DFT results

rhombohedral barium bismuthate, hole-type charge carriers by r²SCAN + SOC (remark: The undoped crystal's own electrons and holes change the coefficient by 10 μV/K or more up to 10¹⁸ per cm³ at 300 K, up to 10²⁰ at 600 K and up to 10²⁰ at 900 K, and the second set's often at heavier doping and lower temperature too. Those values, of which some even have their sign reversed, hang on the gap, and on giving electrons and holes the same relaxation time. r2SCAN usually makes a gap too narrow. HSE06 gives these bands a gap of 0.67 eV) → highest power factor over relaxation time (300 K) 39 ×10¹⁰ W/(m K² s), highest power factor over relaxation time (600 K) 63 ×10¹⁰ W/(m K² s), highest power factor over relaxation time (900 K) 79 ×10¹⁰ W/(m K² s)
manganese germanium nitride (MnGeN2) [Pna2_1, no. 33] by r²SCAN + SOC → magnetic anisotropy constant 0.056 MJ/m³, magnetic anisotropy energy 0.017 meV per magnetic atom
CsEu2I5 [P21/c] by r²SCAN+rVV10 → volume 40.4 Å³/atom
W5Sr3N12 [Ia-3d, no. 230] by r²SCAN → energy above hull 6 meV/atom, cohesive energy 5.93 eV/atom, density 8.06 g/cm³, formation energy with spin-orbit coupling -0.777 eV/atom
AlGaSr2S5 [Cmc2_1, no. 36] by r²SCAN (remark: signs depend on the cell's orientation) → ions' part of the Pockels coefficient (r13) 0.58 pm/V, ions' part of the Pockels coefficient (r51) 0.17 pm/V, ions' part of the Pockels coefficient (r42) -0.78 pm/V, ions' part of the Pockels coefficient (r23) 0.50 pm/V, ions' part of the Pockels coefficient (r33) -0.03 pm/V
Ti3Si4 [I4/mmm, no. 139] by r²SCAN → energy of formation -0.34 eV/atom
LuFrPo2 [R-3m, no. 166] by HSE06 → calculated least direct gap 1.56 eV, calculated band gap with spin-orbit coupling 0.64 eV, calculated least direct gap with spin-orbit coupling 0.64 eV
SnCuY3S7 [P6_3, no. 173] by r²SCAN → largest shear thickness coupling k2 5.8 %, largest clamped film e31f 0.58 C/m², largest harvesting figure 2.4 GPa
barium digermanate (BaGe2O5) [Cmce, no. 64], Sb substituting for Ge (SbGe), 8f site at (0, 0.17, 0.82) by DD-RSH-CAM (remark: further charges may be stable) → transition level above valence band (+1/-1) 5.14 eV, transition level below conduction band (+1/-1) 0.37 eV
melt-quenched amorphous Zr–O (33.3 at.% Zr and 66.7 at.% O), vanadium substituting for Zr, site-averaged by HSE06 (remark: this method failed its lab check; a learned potential made the glass) → effective correlation energy U (charge 0) 0.90 eV, effective correlation energy U (charge -1) 1.56 eV
trirutile lithium hexafluorogermanate, hole-type charge carriers by HSE06 + SOC → Seebeck coefficient at 600 K (doping 1e+18 per cm³) 755 μV/K, Seebeck coefficient at 600 K (doping 1e+19 per cm³) 557 μV/K, Seebeck coefficient at 600 K (doping 1e+20 per cm³) 360 μV/K, Seebeck coefficient at 600 K (doping 1e+21 per cm³) 177 μV/K
CaSr2As2 [Ibam, no. 72], mobile electrons by r²SCAN + SOC → highest power factor over relaxation time (with a coefficient of at least 100 microvolt per K, 300 K) 8.4 ×10¹⁰ W/(m K² s)
TaPd2Cu [I4/mmm] by r²SCAN → interband ε2 (0.5 eV) 38, interband ε2 (0.75 eV) 34, interband ε2 (1 eV) 30, interband ε2 (1.25 eV) 23, interband ε2 (1.5 eV) 20, interband ε2 (2 eV) 22
CoPt2O6 [P-31m] by HSE06 → calculated band gap 0.00 eV
Pt5La [P6/mmm, no. 191] by PBEsol + SOC → phonon-limited resistivity at 300 K 31.0 μΩ cm
Y2CaO4 [Cmcm, no. 63], Y-on-Ca antisite (YCa), under the most favorable growth conditions for the defect by r²SCAN with HSE06 band edges (remark: further charges may be stable) → formation energy with Fermi level in mid gap -2.18 eV
CuRh8 [I4/mmm, no. 139], external pressure of 4 GPa by GGA-PBEsol → volume 13.3 Å³/atom
MoMg3O6 [R-3, no. 148], hole-type charge carriers by HSE06 + SOC (remark: The holes are so heavy that they may hop rather than move in bands, which the calculation assumes) → Seebeck coefficient at 300 K (doping 1e+18 per cm³) 775 μV/K, Seebeck coefficient at 300 K (doping 1e+19 per cm³) 577 μV/K, Seebeck coefficient at 300 K (doping 1e+20 per cm³) 378 μV/K, Seebeck coefficient at 300 K (doping 1e+21 per cm³) 177 μV/K
YMnAlS4 [Imma] by HSE06 → calculated least direct gap 1.51 eV
AmPO4 [P21/c] by r²SCAN shifted to the HSE06 gap → refractive index at long wavelengths 1.83, electronic permittivity 3.35, refractive index at 589 nm 1.86, birefringence at long wavelengths 0.045, birefringence at 589 nm 0.049, Abbe number 28
Ru2Y2B2C [C2/m, no. 12] by r²SCAN → states at the Fermi level per eV per atom of its element (Y 4d) 0.47, states at the Fermi level per eV per atom of its element (Ru 4d) 0.44, states at the Fermi level per eV per atom of its element (B 2p) 0.16, states at the Fermi level per eV per atom of its element (C 2p) 0.14
C3H4AgN3 [Pna2_1, no. 33] by r²SCAN+rVV10 and r²SCAN → electron Frohlich coupling 2.23, electron polaron binding 43 meV, electron polaron mass 1.6 m_e, mean longitudinal polar phonon 19 meV
Ir8Fe [I4/mmm, no. 139] by r²SCAN → shear modulus 204 GPa, Young's modulus 511 GPa, Poisson ratio 0.25, density 21 g/cm³, hydrostatic bulk modulus 344 GPa, universal anisotropy index 0.23
CoTm2BaO5 (100) surface [Pnma, no. 62], outermost layer 2 O, subsurface Tm, from the bulk band edges by HSE06 (remark: 4f levels left out) → surface electron affinity 0.89 eV